Ag4 Ca2 In3 (P3̄m1, #164) / DFT (r2SCAN) / colour CIELAB (L*): 88 / colour CIELAB (a*): 0.00 / colour CIELAB (b*): 3 / colour CIELAB (C*): 3